Simulation summary

HfSeH$_{2}$ (space group R3m, rhombohedral); DFT-PBEsol; cell volume V (hexagonal axes): 139.3 Å³; number of atoms in the cell: 12; volume per atom: 11.61 Å³